Simulation summary

PBE+D3 gives fluorite-type H2La (space group Fm-3m, cubic) a magnetic moment per formula unit of 0.00 μB.
r2SCANh predicts that Cd2MgSe4Zn (space group I-4, tetragonal) has a magnetic moment per formula unit of 0.00 μB.